According to derived from DFT (r2SCAN), AlPSe2S2 in C2, #5 has a r²SCAN bandgap before the G₀W₀ correction of 2.63 eV.
According to DFT (r2SCAN), Rb2NiO2 in I4/mmm, #139 (start: r²SCAN) has a r²SCAN bandgap before the G₀W₀ correction of 2.04 eV.